Calculated properties

At the r²SCAN+U level, Th2S3-type Ti2O3 (Pnma) shows a net magnetic moment of 0.0 μB/atom.
According to GAM, LaPdMnGe2 (I-4m2) (+2% biaxial strain in the (110) plane) has a net magnetic moment of 0.9 μB/atom.
At the r2SCAN level, NaMn2P2 (I4/mmm, tetragonal) shows a net magnetic moment of 0.0 μB/atom.
According to r2SCAN, ZrMn (Fd-3m) has a net magnetic moment of 0.1 μB/atom.
According to r²SCAN+U, LaCoO3 (P21/m) has a net magnetic moment of 0.0 μB/atom. Experimentally, LaCoO3 (phase not stated) has a saturation moment per atom of 0.14 μB (epitaxial film under tensile strain).
At the PBEsol level, TbY2AuZn2 (P-3m1) shows a net magnetic moment of 1.0 μB/atom.
At the r2SCAN level, TiV2Ir (Ama2, orthorhombic) shows a net magnetic moment of 0.0 μB/atom.
At the r2SCAN level, Li2SrRu2O7 (I4/mmm) shows a net magnetic moment of 0.0 μB/atom.
At the vdW-DF-C09 level, Ca2Co3Ag (R-3m, rhombohedral) shows a net magnetic moment of 0.6 μB/atom.
According to r2SCAN, Cu6ZnAl3 (P3m1, trigonal) has a net magnetic moment of 0.0 μB/atom.
At the r²SCAN+rVV10 level, K2SrB3CN2 (C2, monoclinic) shows a net magnetic moment of 0.0 μB/atom.
At the r2SCAN level, CaAgGa6 (P4/mmm, tetragonal) shows a net magnetic moment of 0.0 μB/atom.
According to r2SCAN, CoAlSi (P21/m, monoclinic) has a net magnetic moment of 0.0 μB/atom.
At the r²SCAN+rVV10 level, Ba4InC6H4 (P-3m1, trigonal) (remark: the magnetic order is undecided) shows a net magnetic moment of 0.0 μB/atom.
According to r²SCAN+rVV10, FePtNi10 (C2/m, monoclinic) has a net magnetic moment of 0.9 μB/atom.
At the r2SCAN level, Sr2Ti2O5 (P4/mmm, tetragonal) (remark: the magnetic order is undecided) shows a net magnetic moment of 0.0 μB/atom.